| formula | space group | functional | result | expt. |
|---|---|---|---|---|
| K₂CmF₇ | C2/c | r²SCAN | magnetic moment per Cm site 5.12 μB | - |
| α-cristobalite silica | - | r²SCAN | formation energy from the elements -3.1 eV/atom | formation enthalpy -906 kJ/mol (α-cristobalite, 298 K) |